- L12 AlCo₃: PBEsol conventional cell volume (4 atoms) 44.28 Å³